Calculated properties

Task: estimate the r2SCAN+rVV10 result for Li1 Te3 Tl1 U1 in Cmcm.
Answer: unit cell volume 768.5 Å³ and number of atoms in the cell 24

Task: estimate the DFT-PBEsol result for ordered HgS0.75Se0.25 in Pmm2.
Answer: cell volume V 209.5 Å³ and number of atoms in the cell 8